Calculated properties

Cu2CrBr6 in C2/c | r²SCAN+U+rVV10 | unit cell volume (36 atoms): 927.0 Å³ | volume per atom: 25.75 Å³
CaIrO3 in P6322 | r2SCAN | unit cell volume: 135.1 Å³ | number of atoms in the cell: 10 | volume per atom: 13.51 Å³
SrLa2Al2O7 in Cmmm | r²SCAN+rVV10 | unit cell volume: 568.3 Å³ | number of formula units Z: 4
YGaSnSi in P4/mmm | r²SCAN+D3(BJ)-ATM | unit cell volume (Z = 2): 166.6 Å³
Ag5Si in P-62m | MACE-MPA-0 (machine-learned potential) | unit cell volume: 104.6 Å³ | number of formula units Z: 1 | volume per atom: 17.43 Å³
Ca8P5Se in I-4 | r2SCAN | unit cell volume: 667.8 Å³ | number of formula units Z: 2
NbTa2O6 in P-3m1 | PBE | unit cell volume (9 atoms): 93.44 Å³ | volume per atom: 10.38 Å³
Hf11Ru in Immm | r2SCAN | unit cell volume: 510.8 Å³ | number of atoms in the cell: 24
InAuCu2Sn8 in I4/mmm | N12 | unit cell volume: 590.4 Å³ | number of formula units Z: 2
Hg(SeH)Br in Cm | r²SCAN+rVV10 | unit cell volume (Z = 2): 199.0 Å³
CoPt2Ni in R-3m | r2SCAN | unit cell volume (hexagonal axes, 12 atoms): 160.7 Å³
TaSbO5 in Cc | r2SCAN | unit cell volume (Z = 4): 329.8 Å³
Ba8Se5S2 in I4/mmm | r²SCANh | unit cell volume (30 atoms): 1142 Å³
VCuAu2 in I-4m2 | AM05 (remark: not the ground state) | unit cell volume (8 atoms): 118.8 Å³
VSiCSn in Pmm2 | PET-OMat-S (machine-learned potential) (remark: not the ground state) | unit cell volume (4 atoms): 65.98 Å³
LiNpCl5 in C2/c | r²SCAN+U | unit cell volume: 861.6 Å³ | number of formula units Z: 4
Bi2O2S in I4/mmm | PBE | unit cell volume (Z = 2): 181.9 Å³
ZrNiAu2 in Pmmn | r2SCAN | unit cell volume: 131.6 Å³ | number of atoms in the cell: 8 | volume per atom: 16.45 Å³
ScCdInC2 in P-4m2 | PBE | unit cell volume: 86.72 Å³ | number of formula units Z: 1
RbAuBr3 in C2/m | r²SCAN+rVV10 | unit cell volume: 648.4 Å³ | number of atoms in the cell: 20 | volume per atom: 32.42 Å³
Cu2MnGeO4 in Pmn21 | r²SCAN+U | unit cell volume: 195.5 Å³ | number of atoms in the cell: 16
In4AlP3Sb2 in Imm2 | MACE-MPA-0 (machine-learned potential) | unit cell volume: 571.9 Å³ | number of formula units Z: 2 | volume per atom: 28.59 Å³
Ta3Mo3Al2C4 in P-3m1 | r²SCAN+SOC | unit cell volume (12 atoms): 153.6 Å³ | volume per atom: 12.80 Å³
ZrRu3B2 in P6/mmm | PBE | unit cell volume: 76.25 Å³ | number of formula units Z: 1 | volume per atom: 12.71 Å³